Computed values

Si2WZr (Pmc21, no. 26)
functional: PET-OMAD-S (machine-learned potential)
unit cell volume (8 atoms): 123.1 Å³

barium hexatitanate (P-1, no. 2)
functional: DFT-r2SCAN
unit cell volume (40 atoms): 534.4 Å³

B2Eu3Se6 (C2/c, no. 15)
functional: PBE+U
unit cell volume (44 atoms): 1171 Å³
volume per atom: 26.62 Å³

L21 GaHfNi2
functional: PBE+D3
unit cell volume: 218.6 Å³
number of atoms in the cell: 16

CoGe3Lu (I4mm, no. 107)
functional: MS-B86bl
volume of the conventional unit cell: 169.4 Å³
number of formula units Z: 2

BaClHfSi (R3m, no. 160)
functional: DFT-PBE
cell volume V (hexagonal axes): 323.3 Å³
number of atoms in the cell: 12

Co5CuGa4 (P4/mmm, no. 123)
functional: DFT-r2SCAN
remark: doubtful
unit-cell volume: 115.6 Å³
number of formula units Z: 1

γ-CuTi (P4/nmm, no. 129)
functional: DFT (LDA)
cell volume V (Z = 2): 53.78 Å³

Cs2K2Sb2Zn (R-3m, no. 166)
functional: r2SCAN+rVV10
unit cell volume (hexagonal axes): 990.8 Å³
number of atoms in the cell: 21

tantalum(III) nitride (P63/mmc, no. 194)
functional: DFT-PBE
cell volume (Z = 2): 43.04 Å³

In2Ga3N5 (R3m)
functional: PET-MAD-S 1.6 (machine-learned potential)
unit cell volume (hexagonal axes): 390.7 Å³
number of formula units Z: 3

K2PtTe2 (Immm, no. 71)
functional: DFT-r2SCAN
volume of the conventional unit cell (10 atoms): 326.9 Å³

CaIrTa (P4/nmm, no. 129)
functional: DFT (LDA)
volume of the conventional unit cell (Z = 2): 133.5 Å³
volume per atom: 22.26 Å³

BaMg(CO3)2 (R-3m)
functional: DFT-r2SCAN
unit cell volume (hexagonal axes): 363.9 Å³
number of atoms in the cell: 30

BaMg2Ag3 (P6/mmm)
functional: r2SCAN+SOC
unit cell volume (6 atoms): 143.8 Å³

F5K2Na3 (I4/mmm, no. 139)
functional: DFT-PBEsol
unit cell volume: 305.6 Å³
number of formula units Z: 2
volume per atom: 15.28 Å³

O9Rb6W2 (I4/m, no. 87)
functional: DFT-r2SCAN
cell volume: 746.3 Å³
number of formula units Z: 2
volume per atom: 21.95 Å³

Cr2Na2Se6V (C2/m, no. 12)
functional: DFT-r2SCAN
volume of the unit cell: 486.0 Å³
number of atoms in the cell: 22

ScBiTe (P4/nmm)
functional: HISS
unit cell volume: 161.6 Å³
number of atoms in the cell: 6

IrAl3 (P-6m2)
functional: DFT-PBE
cell volume: 61.84 Å³
number of formula units Z: 1

H6Rb2Sn (P-3m1, no. 164)
functional: DFT-r2SCAN
volume of the unit cell (Z = 1): 144.3 Å³

AgInS3Zn (Cm, no. 8)
functional: r2SCAN+rVV10
conventional cell volume (12 atoms): 269.8 Å³
volume per atom: 22.48 Å³

Ge2BiSbTe5 (R3m)
functional: rev-vdW-DF2
volume of the unit cell (hexagonal axes, 27 atoms): 844.2 Å³

AuIrS2 (R-3m, no. 166)
functional: DFT-r2SCAN
volume of the unit cell (hexagonal axes, Z = 3): 230.6 Å³

MnPbY (P63/mmc, no. 194)
functional: DFT-PBEsol
volume of the conventional unit cell (6 atoms): 131.1 Å³

PtTi3Zn2 (P-3m1, no. 164)
functional: r2SCAN+D3(BJ)-ATM
unit cell volume: 91.27 Å³
number of atoms in the cell: 6

Al4Pt2V (R-3m, no. 166)
functional: DFT-PBEsol
remark: not the ground state
volume of the conventional unit cell (hexagonal axes, Z = 3): 321.3 Å³

thulium orthoborate (C2/c, no. 15)
functional: DFT-r2SCAN
conventional cell volume (60 atoms): 625.8 Å³
volume per atom: 10.43 Å³

ordered Na0.5Li0.5Ta0.5Nb0.5O3 (R3, no. 146)
functional: DFT-PBE
volume of the conventional unit cell (hexagonal axes): 352.4 Å³
number of atoms in the cell: 30

CaMg2 (P63/mmc)
functional: PBE0
unit cell volume: 342.4 Å³
number of formula units Z: 4

Co4Fe3Si (I4/mmm, no. 139)
functional: DFT-r2SCAN
unit-cell volume: 179.8 Å³
number of atoms in the cell: 16

Co2RhAl3 (P4/mmm)
functional: DFT-HSE06
unit-cell volume (6 atoms): 72.10 Å³